{"compound": "Bi2K", "space_group": "Fd-3m, No. 227", "method": "r2SCAN+rVV10", "isochoric heat capacity (50 K) [J/(mol K)]": 54.0, "isochoric heat capacity (100 K) [J/(mol K)]": 68.4, "isochoric heat capacity (200 K) [J/(mol K)]": 73.2, "isochoric heat capacity (298 K) [J/(mol K)]": 74.1, "isochoric heat capacity (600 K) [J/(mol K)]": 74.7, "isochoric heat capacity (1000 K) [J/(mol K)]": 74.7}
{"compound": "IrCa3N3", "space_group": "Cmcm, No. 63", "method": "r²SCAN", "isochoric heat capacity (50 K) [J/(mol K)]": 24.5, "isochoric heat capacity (100 K) [J/(mol K)]": 69.3, "isochoric heat capacity (200 K) [J/(mol K)]": 121.1, "isochoric heat capacity (298 K) [J/(mol K)]": 144.2, "isochoric heat capacity (600 K) [J/(mol K)]": 165.2, "isochoric heat capacity (1000 K) [J/(mol K)]": 171.5}